Calculated properties

When Ni2CuAg5Al2 in Pm is calculated with r²SCAN (remark: another spin order may be lower), the total spin moment is 0.88 μB/formula unit.